Calculated properties

YLuCo6B4 in P6/mmm | PET-OMAD-S (machine-learned potential) | volume of the conventional unit cell (12 atoms): 124.5 Å³ | volume per atom: 10.38 Å³
orthorhombic TiO3H2 in #55 | r²SCAN | unit-cell volume (Z = 2): 103.4 Å³ | volume per atom: 8.620 Å³
LaYAl2 in Amm2 | PET-OMat-S (machine-learned potential) | conventional cell volume: 213.6 Å³ | number of formula units Z: 2
Na3W4O12 in Im-3m | GGA-PBEsol | conventional cell volume (38 atoms): 458.0 Å³
tetragonal GaZn2Pd4Mg in #123 | GGA-PBEsol | volume of the unit cell (Z = 1): 113.9 Å³
MgSi2B12 in Pnma | r²SCAN | unit cell volume: 563.4 Å³ | number of formula units Z: 4 | volume per atom: 9.390 Å³
Pt5Au in P4/mmm | EAM (force field) | unit cell volume (Z = 1): 96.22 Å³
monoclinic NbS2Br2 in #12 | r2SCAN+rVV10 | unit cell volume: 486.4 Å³ | number of formula units Z: 4
rhombohedral MgPb3S4 in #166 | GGA-PBEsol | cell volume (hexagonal axes): 567.3 Å³ | number of formula units Z: 3 | volume per atom: 23.64 Å³
monoclinic (NH4)2C4O4 in #14 | r2SCAN+rVV10 | conventional cell volume (36 atoms): 301.3 Å³ | volume per atom: 8.370 Å³
monoclinic Ca2Ba3Si2N6 in #15 | r²SCAN | cell volume (52 atoms): 894.9 Å³
orthorhombic Na4CsCl5 in #71 | r²SCAN | cell volume (20 atoms): 538.1 Å³
cubic Ni4RhW in #216 | r²SCAN | volume of the conventional unit cell (24 atoms): 279.0 Å³ | volume per atom: 11.63 Å³
monoclinic Pb2Hg3S2Te3 in #8 | GGA-PBEsol | conventional cell volume: 632.3 Å³ | number of formula units Z: 2
tetragonal In2PdRhLa in #129 | r²SCAN | conventional cell volume (10 atoms): 224.6 Å³
C2H8N4O3 in P21/c | HSE06+D3(BJ) | conventional cell volume (68 atoms): 572.2 Å³
orthorhombic Nb4LaKO12 in #38 | r²SCAN | unit cell volume (Z = 2): 496.8 Å³
trigonal Pd2KSe3 in #164 | optB86b-vdW | cell volume: 301.7 Å³ | number of atoms in the cell: 12
cubic Ge3N4 in #220 | revPBE+D3(BJ) | unit cell volume: 320.9 Å³ | number of formula units Z: 4
Ir2CoPdSi2 in P3m1 | SOGGA | unit cell volume: 153.9 Å³ | number of atoms in the cell: 12
Zr2NbVO8F2 in Cm | r²SCAN | unit cell volume: 396.8 Å³ | number of formula units Z: 2
triclinic In2Ga2TeS3Se2 in #1 | HISS | volume of the conventional unit cell: 270.2 Å³ | number of formula units Z: 1 | volume per atom: 27.02 Å³
monoclinic ZrMg4SiO8 in #12 | GGA-PBE | cell volume: 308.8 Å³ | number of formula units Z: 2 | volume per atom: 11.03 Å³
ScInN2 in C2/m | GGA-PBEsol | volume of the conventional unit cell: 283.9 Å³ | number of formula units Z: 6 | volume per atom: 11.83 Å³